DFT results

crystal	space group	functional	result
tetragonal Ir₂Mg₂TiVZn₂	P4̄m2, tetragonal	rev-vdW-DF2	volume of the unit cell 118.1 Å³; number of formula units Z 1
B2 AlNi	-	GGA-PBEsol	cell volume (2 atoms) 23.44 Å³; volume per atom 11.72 Å³